formula	space group	method	result
AlInSe3	#9	MACE-MPA-0 (machine-learned potential)	unit cell volume (Z = 4) 570.3 Å³
NbRbCl6	#148	PET-OMAD-S (machine-learned potential)	unit cell volume (hexagonal axes, Z = 3) 665.1 Å³; volume per atom 27.71 Å³